At the PBEsol level, MoWO6 (P4mm) shows a unit cell volume (8 atoms) of 111.5 Å³ and a volume per atom of 13.94 Å³.